orthorhombic perovskite lanthanum yttriate | DFT-r2SCAN | hole eff. mass (c direction): 2.6 m_0 | effective hole mass parallel to a: 3.3 m_0 | effective hole mass parallel to b: 3.5 m_0
C7H5O2I (P2_1) | r²SCAN+rVV10 | effective mass of holes at an angle of 22° to [10−1]: 1.2 m_0 | mh* (37° from a*): 6.1 m_0 | effective hole mass parallel to b: 14 m_0
NbO(AsO4) (Pnma) | DFT-r2SCAN | effective hole mass parallel to b: 1.0 m_0 | hole eff. mass (c direction): 14 m_0 | effective hole mass parallel to a: 28 m_0
RhNaSi2O6 (C2/c) | DFT-r2SCAN | mh* (9° from a*): 6.3 m_0 | effective hole mass parallel to b: 7.7 m_0 | m* of holes at 9° from the c-axis: 7.9 m_0
Sm2LaCs3Te6 (C2/m) | r²SCAN+rVV10 | effective hole mass parallel to a: 0.47 m_0 | effective hole mass parallel to b: 0.47 m_0 | hole effective mass mh* normal to the (001) plane: 2.7 m_0
BaGeS3 (C2/m) | r²SCAN+rVV10 | effective mass of holes at an angle of 19° to [10−1]: 0.60 m_0 | effective mass of holes at an angle of 23° to [101]: 3.9 m_0 | effective hole mass parallel to b: 4.5 m_0
Nb2LaFr3O8 (P-3m1) | DFT-r2SCAN | mh* (ab plane): 7.5 m_0 | hole eff. mass (c direction): 4.2 m_0
U3K2N6 (C2/m) | DFT-r2SCAN | m* of holes at 7° from the c-axis: 22 m_0 | mh* (7° from a*): 31 m_0
C30H28F4N12O6 (P-1) | r²SCAN+rVV10 | effective mass of holes at an angle of 11° to [1−11]: 6.4 m_0 | effective mass of holes at an angle of 22° to [11−1]: 7.7 m_0
P5N6H5Cl8O2 (P-1) | r²SCAN+rVV10 | effective mass of holes at an angle of 5° to [1−1−1]: 36 m_0
Cr2Ga4O9 (P-3c1) | r²SCAN+U | mh* (ab plane): 4.6 m_0 | hole eff. mass (c direction): 7.0 m_0
dipotassium hexafluorotitanate (P-3m1) | DFT-r2SCAN | mh* (ab plane): 13 m_0 | hole eff. mass (c direction): 9.2 m_0